Computed values

compound & space group & method & relative change in magnetic moments Δm/m at ΔV/V = +1% [%] \\
\hline
BaMnSi & P4/nmm & r2SCAN & 0.13 \\